Computed values

crystal; space group; case; functional; remark; result
Ca2Pd5Ga2Al; P4/mbm; -; r2SCAN; -; "plasma frequency 3.94 eV; rms Fermi velocity 5.64 ×10⁵ m/s; resistivity times mean free path 19.3 ×10⁻¹⁶ Ω m²; lowest plasma frequency 3.65 eV; highest plasma frequency 4.47 eV; resistivity times mean free path along best axis 15.9 ×10⁻¹⁶ Ω m²"
GaSe2; P1; -; r2SCAN+rVV10 and r2SCAN; signs depend on the cell's orientation; "piezoelectric strain coefficient (d11) -0.2 pC/N; piezoelectric strain coefficient (d12) 6.4 pC/N; piezoelectric strain coefficient (d13) -1.7 pC/N; piezoelectric strain coefficient (d14) 5.7 pC/N; piezoelectric strain coefficient (d15) 1.1 pC/N; piezoelectric strain coefficient (d16) 13.7 pC/N"
Cs2LiNiF6; C2/m; -; r2SCAN+U; -; "other spins edge below the valence band top 0.88 eV; other spins edge above the conduction band bottom 1.39 eV"
CsSrAsSe4; P21/m; -; r2SCAN+rVV10; -; "electron density of states mass 0.71 m_e; effective density of conduction states at 300 K 1.5e+19 per cm³; distance to the next conduction band 0.33 eV; hole mass 0.99 m_e; hole density of states mass 3.2 m_e; effective density of valence states at 300 K 1.4e+20 per cm³"
CaNbVO6; P-31c; electrons; r2SCAN + SOC; The electrons are so heavy that they may hop rather than move in bands, which the calculation assumes; "highest power factor over relaxation time (300 K) 15 ×10¹⁰ W/(m K² s); highest power factor over relaxation time (600 K) 14 ×10¹⁰ W/(m K² s); highest power factor over relaxation time (900 K) 12 ×10¹⁰ W/(m K² s)"
SrNiGeZn2; Cmcm; -; r2SCAN+rVV10; -; volume 18.5 Å³ per atom
LiBe2AlS4; I-42m; -; r2SCAN; -; "electron density of states mass 0.47 m_e; effective density of conduction states at 300 K 8.1e+18 per cm³; distance to the next conduction band 0.00 eV; hole mass 1.0 m_e; hole density of states mass 2.8 m_e; effective density of valence states at 300 K 1.2e+20 per cm³"
YMg14Mn; Amm2; -; r2SCAN; -; "field gradient Vzz (Y) 3.23 ×10²¹ V/m²; field gradient's asymmetry (Y) 0.37; field gradient Vzz (Mn) -2.36 ×10²¹ V/m²; field gradient's asymmetry (Mn) 0.11; quadrupole coupling size (Mn) 18.8 MHz; highest NQR line (Mn) 5.62 MHz"
TlCd(NO2)3; R3; -; r2SCAN; -; bulk modulus 37 GPa
KHg2AlSe4; I222; -; r2SCAN+rVV10; -; "mean Bader basin volume (K) 22.4 Å³; mean Bader basin volume (Hg) 26.5 Å³; mean Bader basin volume (Al) 6.2 Å³; mean Bader basin volume (Se) 36.4 Å³"
CoIn5 (100) surface; I4/mcm; 3.5 Å film; PBEsol; -; surface energy 0.75 J/m²
ilmenite-type TiSnO3; R-3; (0001) surface; r2SCAN; -; surface energy 0.03 J/m²